| Crystal | Space group | Theory | Result |
|---|---|---|---|
| ilmenite-type magnesium metastannate | - | HSE06 | conventional cell volume (hexagonal axes, Z = 6) 337.5 Å³; volume per atom 11.25 Å³ |
| ScZrB2N | R3m | r2SCAN | conventional cell volume (hexagonal axes) 161.7 Å³; number of formula units Z 3; volume per atom 10.78 Å³ |
| L10 titanium monoaluminide | - | PBE | conventional cell volume (Z = 1) 32.42 Å³ |
| In7PAs6 | R3m | MACE-MPA-0 (machine-learned potential) | conventional cell volume (hexagonal axes) 1228 Å³; number of atoms in the cell 42 |
| La2Sc2O5 | Imma | r2SCAN | conventional cell volume 523.8 Å³; number of formula units Z 4; volume per atom 14.55 Å³ |
| GaBiS2 | P-1 | MACE-MPA-0 (machine-learned potential) | conventional cell volume (Z = 2) 186.2 Å³; volume per atom 23.27 Å³ |
| stannic sulfide | I4/mcm | r²SCAN+SOC | conventional cell volume (12 atoms) 271.3 Å³ |
| Ti6FeCo | C2/m | r2SCAN | conventional cell volume (16 atoms) 236.8 Å³ |
| Y2Au3Zn | R-3m | HSE06 | conventional cell volume (hexagonal axes, 18 atoms) 370.0 Å³ |
| Cd3Hg2S4Se | Imm2 | PBEsol | conventional cell volume 411.2 Å³; number of formula units Z 2 |
| Ba2SrBi2 | P-3m1 | r2SCAN | conventional cell volume (Z = 1) 225.2 Å³ |
| Al6N5Sb | R3 | HSE06 | conventional cell volume (hexagonal axes) 452.0 Å³; number of formula units Z 3; volume per atom 12.56 Å³ |
| Fe5IrPt2 | I4/mmm | r2SCAN | conventional cell volume (Z = 2) 215.7 Å³ |
| Sn4S6TeSe | Cm | rVV10 | conventional cell volume (24 atoms) 619.7 Å³ |
| LaCuSe2 | Pmma | r2SCAN | conventional cell volume 220.7 Å³; number of atoms in the cell 8 |
| Pd3Be | Pnma | r2SCAN | conventional cell volume (16 atoms) 210.4 Å³; volume per atom 13.15 Å³ |